First-principles data

crystal & space group & theory & result \\
\hline
Cu2 Y3 Zn4 & No. 12 & DFT (r2SCAN) & elastic constant (C46) 0.0 GPa \\
H2 O4 Se1 & No. 19 & r2SCAN+rVV10 & elastic constant (C44) 14.7 GPa; elastic constant (C55) 14.3 GPa; elastic constant (C66) 14.7 GPa \\
B33 ZrPd & - & DFT (r2SCAN) & elastic constant (C11) 169 GPa; elastic constant (C12) 102 GPa; elastic constant (C13) 138 GPa; elastic constant (C22) 228 GPa; elastic constant (C23) 125 GPa; elastic constant (C33) 219 GPa \\
Ag2MgTiS4 & I-4 & DFT (r2SCAN) & elastic constant (C11) 73.9 GPa; elastic constant (C12) 54.0 GPa; elastic constant (C13) 54.0 GPa; elastic constant (C33) 69.6 GPa; elastic constant (C44) 15.5 GPa; elastic constant (C66) 17.1 GPa \\
Ta2Pt3Se8 & Pbam & DFT (r2SCAN) & elastic constant (C11) 36.2 GPa; elastic constant (C12) 15.0 GPa; elastic constant (C13) 10.2 GPa; elastic constant (C22) 54.7 GPa; elastic constant (C23) 13.9 GPa; elastic constant (C33) 139 GPa \\
MgZn4O5 & P3m1 & DFT (r2SCAN) & elastic constant (C11) 209 GPa; elastic constant (C12) 124 GPa; elastic constant (C13) 108 GPa; elastic constant (C33) 205 GPa; elastic constant (C44) 40.8 GPa; elastic constant (C14) -0.4 GPa \\
bismuth tantalate & No. 30 & DFT (r2SCAN) & elastic constant (C44) 28.5 GPa; elastic constant (C55) 15.5 GPa; elastic constant (C66) 82.5 GPa \\
Ba1 O3 Pd1 Sr1 & No. 12 & DFT (r2SCAN) & elastic constant (C11) 202 GPa; elastic constant (C12) 61.4 GPa; elastic constant (C13) 61.9 GPa; elastic constant (C22) 240 GPa; elastic constant (C23) 60.7 GPa; elastic constant (C33) 135 GPa \\
S6 Ti2 V1 & No. 2 & r2SCAN+rVV10 & elastic constant (C24) 11.5 GPa; elastic constant (C25) 5.9 GPa; elastic constant (C26) -19.8 GPa; elastic constant (C34) 8.9 GPa; elastic constant (C35) 30.4 GPa; elastic constant (C36) 1.5 GPa \\
Ge1 K1 S1 Se2 Tl1 & No. 12 & r2SCAN+rVV10 & elastic constant (C44) 6.5 GPa; elastic constant (C55) 13.5 GPa; elastic constant (C66) 3.2 GPa; elastic constant (C15) 7.3 GPa; elastic constant (C25) 0.2 GPa; elastic constant (C35) -2.2 GPa \\
In1 Mg1 Sr6 & No. 139 & DFT (r2SCAN) & elastic constant (C11) 30.9 GPa; elastic constant (C12) 6.6 GPa; elastic constant (C13) 12.7 GPa; elastic constant (C33) 24.3 GPa; elastic constant (C44) 13.8 GPa; elastic constant (C66) 13.7 GPa \\
Ti2PtCuGa2 & P-6m2 & DFT (r2SCAN) & elastic constant (C11) 297 GPa; elastic constant (C12) 129 GPa; elastic constant (C13) 83.2 GPa; elastic constant (C33) 218 GPa; elastic constant (C44) 57.6 GPa \\
As1 Ba4 O1 Sb1 & No. 107 & r2SCAN+rVV10 & elastic constant (C11) 68.5 GPa; elastic constant (C12) 27.2 GPa; elastic constant (C13) 23.6 GPa; elastic constant (C33) 65.7 GPa; elastic constant (C44) 17.8 GPa; elastic constant (C66) 24.9 GPa \\
Ga1 Mn1 Ni4 & No. 12 & DFT (r2SCAN) & elastic constant (C11) 278 GPa; elastic constant (C12) 170 GPa; elastic constant (C13) 99.8 GPa; elastic constant (C22) 230 GPa; elastic constant (C23) 159 GPa; elastic constant (C33) 281 GPa \\
Ca2PdCuAl4 & Amm2 & DFT (r2SCAN) & elastic constant (C44) 41.7 GPa; elastic constant (C55) 37.7 GPa; elastic constant (C66) 73.7 GPa \\
Cr3 Mg1 O12 Y4 & No. 2 & r2SCAN+U & elastic constant (C45) 2.3 GPa; elastic constant (C46) -0.4 GPa; elastic constant (C56) 2.1 GPa \\